Computed values

r²SCAN+rVV10 predicts that C14H10O2 in #2 has a heat of formation of -0.13 eV/atom. r²SCAN+rVV10 gives Mg(BC4N4)2·6H2O in #2 a volume of 11.7 A^3/atom. rigid-ion Morse (force field) predicts that lithium manganese oxide (Li14Mn2O9) in #147 (+3% biaxial strain in the (0001) plane, other dimensions held) has an energy relative to the unstrained structure of 9.478 meV atom⁻¹ and a mean in-plane normal stress in the tension-positive convention of 4.873 GPa. WC predicts that PbCd4Se5 in I-4 (remark: doubtful) has a directionally averaged hole effective mass (harmonic mean) of 0.888 m_e. HISS predicts that Cd3ZnS3Te (010) in #8 (10.3 Å film) has a surface electron affinity of 3.66 eV. PBE0@PBE gives GaBNP in P3m1 (-1.2% biaxial strain in the (0001) plane) a calculated direct gap Eg,dir of 2.062 eV. r²SCAN+rVV10 predicts that strontium palladium antimonide (SrPdSb) in #194 has an elastic stiffness constant C11 of 123 GPa, an elastic stiffness constant C12 of 84.6 GPa, an elastic stiffness constant C13 of 33.2 GPa, an elastic stiffness constant C33 of 67.6 GPa and an elastic stiffness constant C44 of 26.1 GPa. HSE06+D3(BJ) predicts that Mo3S3Se2Te in Cm has a bulk modulus B0 of 68 GPa.